{"compound": "Zr₂HfP", "space_group": "Cmcm, orthorhombic", "method": "r2SCAN", "density of states at the Fermi energy including spin-orbit interaction [per eV per atom]": 0.88, "cohesive energy with SOC [eV atom⁻¹]": 6.02}
{"compound": "Ba2AuAt", "space_group": "R-3m", "method": "r²SCAN+rVV10", "solar absorptance of an opaque sample [%]": 60, "fraction of daylight transmitted by a 10-nm-thick film [%]": 65, "hyperbolic bandwidth [eV]": 0.22, "avg. Im ε_inter for λ from 800 to 2500 nm": 15}
{"compound": "AgNiLa₃", "space_group": "C2/m, monoclinic", "method": "r2SCAN", "elastic stiffness C11 [GPa]": 54.8, "elastic stiffness C12 [GPa]": 27.3, "elastic stiffness C13 [GPa]": 25.6, "elastic stiffness C22 [GPa]": 58.4, "elastic stiffness C23 [GPa]": 32.4, "elastic stiffness C33 [GPa]": 59.1}
{"compound": "YNi₂B₂C (yttrium nickel borocarbide)", "space_group": "I4/mmm, tetragonal", "method": "r2SCAN", "mean phonon frequency ⟨ω⟩ for Y atoms [cm⁻¹]": 160, "mean phonon frequency ⟨ω⟩ for Ni atoms [cm⁻¹]": 219, "mean phonon frequency ⟨ω⟩ for B atoms [cm⁻¹]": 539, "mean phonon frequency ⟨ω⟩ for C atoms [cm⁻¹]": 621}
{"compound": "Fe₂YBa₃O₈", "space_group": "P3̄m1, trigonal", "method": "r2SCAN", "Curie point temperature [K]": 101, "MFA critical temperature Tc [K]": 135, "paramagnetic Curie–Weiss temperature [K]": 135, "magnon bandwidth [meV]": 28}
{"compound": "YbTcO3", "space_group": "R3c", "method": "HSE06", "calculated spin-resolved band gap (one channel) [eV]": 3.00}
{"compound": "a-Si–H (76 at.% Si and 24 at.% H, ρ = 2.240 g/cm³)", "method": "r²SCAN+rVV10", "remark": "a learned potential made the glass; this method failed its lab check; its conductivities tend to be low", "diffuson thermal conductivity (Allen-Feldman) at 300 K [W/m·K]": 0.586, "thermal diffusivity α at 300 K [mm²/s]": 0.327}
{"compound": "PtCo3Al4", "space_group": "P4/mmm", "method": "BLYP", "density of states within about 0.2 eV of the Fermi energy [states/eV per atom]": 0.337}
{"compound": "CoNi₂Ge", "space_group": "F4̄3m, cubic", "method": "PBEsol", "E_form [eV atom⁻¹]": -0.18}
{"compound": "YMg2Ni9", "space_group": "R-3m", "system": "(0001) surface, ending in Ni over Mg and, on the other side, ending in Mg over 3 Ni", "method": "r2SCAN", "averaged surface energy E_surf [J/m2]": 1.90, "directionally averaged mean tensile surface stress f [N/m]": 1.2}
{"compound": "FeNbP", "space_group": "Pnma, orthorhombic", "method": "r2SCAN", "phonon energy ħω below which 50% of the resistivity ρ(77 K) arises [meV]": 20}
{"compound": "Sr₂Sb₂O₂S₃", "space_group": "C2/m, monoclinic", "system": "+2.4% biaxial strain in the (001) plane", "method": "PBEsol+D3", "E(ε) − E(0) [meV per atom]": 8.904, "average in-plane stress (σxx + σyy)/2 (tensile > 0) [GPa]": 2.713}
{"compound": "BiNiLa", "space_group": "F4̄3m, cubic", "system": "+3.6% shear strain between [001] and [110]", "method": "HISS+SOC", "remark": "without LO-TO splitting", "highest Γ-point phonon frequency [cm⁻¹]": 142}
{"compound": "CoMnP₄", "space_group": "P2/m, monoclinic", "method": "HSE06", "cell volume per atom [Å^3/atom]": 12.6}
{"compound": "Al₂Ni₂Y", "space_group": "P4/nmm, tetragonal", "method": "r2SCAN", "calculated energy gap [eV]": 0.00}
{"compound": "SnCu₈", "space_group": "I4/mmm, tetragonal", "system": "V(Cu)⁰ defect (next to 10 Cu and 2 Sn), 27-atom cell", "method": "HSE06", "density of states within about 0.4 eV of the Fermi energy [states/eV per atom]": 0.226}